Computed values

According to r2SCAN meta-GGA, rhombohedral CdHg3Se3Te (space group R3m, no. 160) has a unit cell volume (hexagonal axes) of 743.1 Å³ and a number of formula units Z of 3.
At the PET-MAD-S 1.6 (machine-learned potential) level, MgZnTe2 (space group P3m1) shows a cell volume V of 124.2 Å³, a number of formula units Z of 1 and a volume per atom of 31.06 Å³.